Simulation summary

| compound | symmetry | case | theory | CBM deformation potential E_def [eV] |
|---|---|---|---|---|
| BaSr2AlO4F | I4/mcm | - | strained cells' levels (r²SCAN, without spin-orbit coupling) | 1.2 |
| orthorhombic strontium hafnium selenide Sr₂HfSe₄ | Pbam | temperature: 900, bands: hse06, carriers: electrons, doping: 19 | strained cells' levels (r²SCAN, without spin-orbit coupling) | 2.1 |